Computed values

compound, symmetry, functional, result
RhRu3Y4, No. 123, r2SCAN, ρλ along the worst axis 9.78 ×10⁻¹⁶ Ω m²
C10H8Cl2N8Zn, No. 9, r²SCAN+rVV10, distance to the convex hull 172 meV per atom; cohesive energy 4.94 eV/atom; density 1.91 g/cc